CsLa2BiO6 (F-43m) was studied in DFT (r2SCAN), where its density equals 6.94 g/cc, its energy relative to competing phases equals 289 meV/atom and its cohesion energy equals 5.01 eV/atom.
Within hybrid DFT (HSE06), CaNi2GaO6 (C2/m) is found to have a calculated band gap of 0.7 eV.
Within DFT (r2SCAN), OsTeS (P2_13) is found to have a formation energy per atom of -0.2 eV/atom.
Within DFT (r2SCAN), Ti3InB4 (R-3m) is found to have a density of 5.58 g/cc, a cohesion energy of 6.04 eV/atom and a N(EF) of 0.284 per eV per atom.
Within DFT (r2SCAN), the ferroelectric orthorhombic ZrO2 (100) surface (10.5 Å thick film) (remark: doubtful: the cells may differ in a second way, such as a distortion that only some of them made, so their differences needn't come from the stated change) is found to have a surface energy γ of 1.5 J/m². In experiments on ZrO2 (monoclinic, P21/c), the mean surface energy is 3.4 J/m² (surface enthalpy, anhydrous surface, averaged over facets, calorimetry on nanoparticles).
rocksalt ZrN (Fm-3m) was studied in DFT (r2SCAN), where its D(E) averaged from about 0.2 eV below to about 0.2 eV above EF equals 0.326 states/eV per atom and its Fermi velocity averaged over the Fermi surface equals 10.41 10⁵ m/s.
Within DFT (r2SCAN), AlSbF6 (R-3) is found to have a density of 4.03 g/cc, an energy relative to competing phases of 107 meV/atom and a cohesion energy of 4.49 eV/atom.
Within r2SCAN+rVV10, LiRuF6 (R-3) is found to have a density of 3.95 g/cc, an energy relative to competing phases of -102 meV/atom and a cohesion energy of 4.06 eV/atom.